α-quartz germanium dioxide; PBEsol; conventional cell volume (9 atoms) 122.6 Å³
Sc2CuAgSe4 (Cm); vdW-DF; conventional cell volume 397.0 Å³; number of atoms in the cell 16
Ga2AlP3 (P3m1); PET-OMAD-S (machine-learned potential); conventional cell volume 121.4 Å³; number of atoms in the cell 6
Pd4Ag3 (R-3m); r2SCAN; conventional cell volume (hexagonal axes, 21 atoms) 332.0 Å³; volume per atom 15.81 Å³